{"formula": "As1 Cr1 Te1", "sg": "P2_13", "xc": "r2SCAN and PBEsol+U", "frequency of the strongest IR mode [cm-1]": 220, "band strength A of the most intense IR absorption [km/mol]": 16.3, "total IR intensity [km/mol]": 59.5, "highest polar longitudinal optical phonon frequency [cm-1]": 254}
{"formula": "Ge1 Li2 Se4 Sr1", "sg": "I-42m", "case": "under 1 GPa pressure", "xc": "CHGNet 0.3.0 (machine-learned potential)", "mean atomic volume [Å3/atom]": 23.5}
{"formula": "Co1 Ir1 Ni14", "sg": "Amm2", "xc": "r2SCAN + spin-orbit coupling", "Co orbital moment for magnetization along the a axis [Bohr magnetons]": 0.086, "μ_orb of Co (spins ∥ c) [Bohr magnetons]": 0.085}
{"formula": "K1 O6 Tl1 V2", "sg": "C2/c", "xc": "r2SCAN", "calculated E_g (direct) [eV]": 2.94, "calculated band gap in the presence of spin-orbit coupling [eV]": 2.72}
{"formula": "Ag1 Au2 In1", "sg": "Pmmn", "xc": "r2SCAN", "Au–Ag nearest-neighbor distance [Å]": 2.91, "Au–In nearest-neighbor distance [Å]": 2.91}
{"formula": "Ca1 Cu2 F6", "sg": "C2/m", "xc": "r2SCAN+U", "zz component of the Ca electric-field-gradient tensor in its principal axis system [×10²¹ V/m²]": 3.18, "EFG asymmetry (Ca)": 0.10, "magnitude of the Ca quadrupole coupling constant [MHz]": 3.13, "highest Ca NQR frequency [MHz]": 0.671, "zz component of the Cu electric-field-gradient tensor in its principal axis system [×10²¹ V/m²]": -21.9, "EFG asymmetry (Cu)": 0.73}
{"formula": "F1 N5 Y6", "sg": "C2/m", "xc": "r2SCAN", "modulus of rigidity (G) [GPa]": 107, "E [GPa]": 260}
{"formula": "Nb1 S2", "sg": "P-6m2", "case": "ultrathin sheet, 4 ML", "xc": "LDA", "remark": "doubtful", "cleavage energy E_cl [J/m2]": 0.35}
{"formula": "Ag2 S4 Si1 Zn1", "sg": "Pc", "xc": "r2SCAN+rVV10", "mass density [g/cm³]": 4.42, "energy relative to competing phases [meV per atom]": -12, "E_coh [eV per atom]": 3.75, "observed": "density 4.366 g/cm³ (monoclinic, calculated from X-ray cell)"}
{"formula": "Ta3NbSe3S3", "sg": "Pm", "xc": "PBEsol", "longitudinal sound speed in the polycrystalline material [km s⁻¹]": 4.386, "isotropic aggregate V_S [km s⁻¹]": 2.491, "Debye temperature (elastic) [K]": 312.6}
{"formula": "B2 Rh5 Y3", "sg": "P4/mbm", "xc": "r2SCAN", "ρ × λ (worst axis) [×10⁻¹⁶ Ω m²]": 23.6}
{"formula": "Ge7 Pb1 Si1 Sn1", "sg": "Cm", "xc": "PET-OMAD-S (machine-learned potential)", "B_0 [GPa]": 56}
{"formula": "Ni1 Pd1 V2", "sg": "P4/mmm", "xc": "r2SCAN", "imaginary part of the interband dielectric function at 0.5 eV": 64, "imaginary part of the interband dielectric function at 0.75 eV": 54, "imaginary part of the interband dielectric function at 1 eV": 44, "imaginary part of the interband dielectric function at 1.25 eV": 32, "imaginary part of the interband dielectric function at 1.5 eV": 29, "imaginary part of the interband dielectric function at 2 eV": 28}
{"formula": "Ag4 Cu1 Se4", "sg": "P1", "xc": "r2SCAN+rVV10", "⟨V_Bader⟩(Ag) [Å^3]": 20.3, "⟨V_Bader⟩(Cu) [Å^3]": 13.6, "⟨V_Bader⟩(Se) [Å^3]": 25.6}
{"formula": "Ir2 Pt1 Rh1", "sg": "Pmm2", "xc": "r2SCAN", "ρ × λ (worst axis) [×10⁻¹⁶ Ω m²]": 6.18}
{"formula": "P4 Zn1", "sg": "P4_12_12", "xc": "HSE06", "calculated E_g (direct) [eV]": 1.59, "calculated band gap in the presence of spin-orbit coupling [eV]": 1.55}
{"formula": "Al2 As3 In1", "sg": "Cc", "case": "positive charge carriers (holes)", "xc": "r2SCAN + spin-orbit coupling", "maximum power factor per unit relaxation time (PF/τ) at 300 K [×10¹⁰ W/(m K² s)]": 9.7, "maximum power factor per unit relaxation time (PF/τ) at 600 K [×10¹⁰ W/(m K² s)]": 33, "maximum power factor per unit relaxation time (PF/τ) at 900 K [×10¹⁰ W/(m K² s)]": 60}
{"formula": "Tutton salt (NH4)2Ni(SO4)2·6H2O", "xc": "r2SCAN+U+rVV10", "electron effective mass along the b axis [m0]": 26, "electron mass parallel to the c-axis [m0]": 42}
{"formula": "Cs2 Hf1 S6 U1", "sg": "R-3m", "xc": "r2SCAN+rVV10", "mean Bader charge on cesium atoms [e]": 0.83, "mean Bader charge on uranium atoms [e]": 2.17, "mean Bader charge on hafnium atoms [e]": 2.22, "mean Bader charge on sulfur atoms [e]": -1.01}
{"formula": "Ca1 Ni1 Si2", "sg": "R-3m", "xc": "TM", "density of electronic states g(E) within roughly 0.2 eV on either side of the Fermi level [states/eV per atom]": 0.292, "average Fermi velocity [10⁵ m/s]": 6.873, "relative total energy (Cmcm phase taken as zero) [meV per atom]": 3.85}
{"formula": "ordered RuSb1.5As0.5", "sg": "Pm", "xc": "r2SCAN", "elastic stiffness constant C11 [GPa]": 259, "elastic stiffness constant C12 [GPa]": 84.2, "elastic stiffness constant C13 [GPa]": 90.0, "elastic stiffness constant C22 [GPa]": 218, "elastic stiffness constant C23 [GPa]": 36.8, "elastic stiffness constant C33 [GPa]": 309}
{"formula": "spinel Co3O4", "case": "T/K = 600", "xc": "r2SCAN+U", "lattice thermal conductivity [W/(m·K)]": 27, "isotopically pure κ_ph [W/(m·K)]": 27, "lattice thermal conductivity including grain-boundary scattering (100 nm grains) [W/(m·K)]": 15, "thermal diffusivity due to phonons [mm²/s]": 6.9, "ρc_v [MJ/(m³ K)]": 3.96, "specific-heat-weighted anharmonic phonon linewidth in percent of frequency": 0.80}
{"formula": "melt-quenched amorphous Ge45Sb18Te37", "xc": "r2SCAN+rVV10", "remark": "a learned potential made the glass", "harmonic vibrational heat capacity per unit mass at 500 K [J g⁻¹ K⁻¹]": 0.242, "harmonic vibrational heat capacity per unit mass at 600 K [J g⁻¹ K⁻¹]": 0.243}
{"formula": "Ag1 Cu1 Ga1 In1 Te4(001) surface", "sg": "I-4", "case": "top layer half a layer of CuIn, then 2 Te, from the bulk band edges", "xc": "HSE06", "valence band maximum below the vacuum level [eV]": 5.03}
{"formula": "hexagonal CdSe", "case": "Cd-site Ta, at the chemical potential limit most favorable to the defect", "xc": "r2SCAN+rVV10 with HSE06 band edges", "remark": "further charges may be stable", "E_f(q = +3, E_F = E_VBM) [eV]": -0.88, "E_f(q = +2, E_F = E_VBM) [eV]": -0.24, "E_f(q = +1, E_F = E_VBM) [eV]": 0.80}
{"formula": "Ca2Co3O8", "sg": "P63mc", "xc": "r2SCAN+U", "bulk modulus divided by modulus of rigidity": 4.26, "v_l [km s⁻¹]": 6.53, "transverse elastic wave velocity v_t [km s⁻¹]": 2.76, "average sound velocity [km s⁻¹]": 3.12, "θ_D [K]": 411, "lower limit of lattice thermal conductivity [W/(m·K)]": 1.3}
{"formula": "CoRu on amorphous HfO2", "xc": "r2SCAN with HSE06 band edges", "remark": "a learned potential made the glass; doubtful", "φ_Bp [eV]": 3.47}
{"formula": "Na3P3O9·6H2O", "sg": "P-1", "xc": "r2SCAN+rVV10", "formation energy relative to the convex hull [meV per atom]": 27, "E_coh [eV per atom]": 4.26, "mass density [g/cm³]": 2.04, "observed": "NaH2PO4H2O (orthorhombic, Pna21): density 2.04 g/cm³"}
{"formula": "C3 Cd2 Hf2 N8", "sg": "R-3m", "xc": "r2SCAN", "mass density [g/cm³]": 6.35, "energy relative to competing phases [meV per atom]": -3, "E_coh [eV per atom]": 5.69}
{"formula": "Li4 Pt3 Si1", "sg": "R32", "xc": "r2SCAN", "B_0 [GPa]": 96}
{"formula": "Ba1 C1 F2 O3 Zn1", "sg": "P6_3/m", "case": "Zn-site Al, at the chemical potential limit most favorable to the defect", "xc": "r2SCAN with HSE06 band edges", "formation energy (E_F = E_g/2) [eV]": 0.55}
{"formula": "Al2 Bi2 Ca1 O7", "sg": "R32", "xc": "r2SCAN", "bulk modulus divided by modulus of rigidity": 2.40, "v_l [km s⁻¹]": 4.27, "transverse elastic wave velocity v_t [km s⁻¹]": 2.21, "average sound velocity [km s⁻¹]": 2.47, "θ_D [K]": 295, "lower limit of lattice thermal conductivity [W/(m·K)]": 0.77}